HfTiMoO7 [P21/m] by r2SCAN+rVV10 → conventional cell volume (20 atoms) 232.0 Å³, volume per atom 11.60 Å³
lutetium gallium aluminum oxide (LuGaAl2O6) [P4/mmm] by r2SCAN → conventional cell volume 96.30 Å³, number of atoms in the cell 10, volume per atom 9.630 Å³
HgZn3Se2Te2 [Pm] by HSE06 → conventional cell volume 220.4 Å³, number of formula units Z 1
rubidium thallium chloride (RbTl4Cl5) [P2_1] by r2SCAN+rVV10 → conventional cell volume (80 atoms) 2498 Å³
t-HfO2 by r2SCAN (remark: doubtful) → conventional cell volume 66.56 Å³, number of formula units Z 2
TiIrPtNi [Pmmm] by r2SCAN → conventional cell volume 54.51 Å³, number of atoms in the cell 4, volume per atom 13.63 Å³
PtSSe [P3m1] by r2SCAN+D3(BJ) → conventional cell volume 59.01 Å³, number of atoms in the cell 3, volume per atom 19.67 Å³
Hg3CdSe2Te2 [Pmm2] by AM05 → conventional cell volume 250.4 Å³, number of atoms in the cell 8
KAt [F-43m] by MS-B86bl → conventional cell volume (Z = 4) 595.3 Å³
In2Ga3As3Bi2 [R3m] by PET-OMat-S (machine-learned potential) → conventional cell volume (hexagonal axes, Z = 3) 899.7 Å³
lithium holmium yttrium telluride (Li2HoYTe4) [P-3m1] by r2SCAN+rVV10 → conventional cell volume 224.4 Å³, number of formula units Z 1
Th2Be [I4/mcm] by r2SCAN → conventional cell volume (12 atoms) 298.8 Å³
tungsten cobalt silicide (W6Co16Si7) [Fm-3m] by r2SCAN → conventional cell volume (116 atoms) 1324 Å³
Ga2PN [Cm] by LDA → conventional cell volume 245.9 Å³, number of formula units Z 4
Ga3AlPAs3 [Pmm2] by SevenNet-0 (machine-learned potential) → conventional cell volume 183.2 Å³, number of atoms in the cell 8, volume per atom 22.90 Å³
lutetium hafnium niobium oxide (LuHf2NbO8) [I-4] by HSE06 → conventional cell volume 273.7 Å³, number of formula units Z 2, volume per atom 11.40 Å³